First-principles data

[r2SCAN+rVV10+SOC] Ta2Na2SeS3 (#156): volume = 18.0 Å³/atom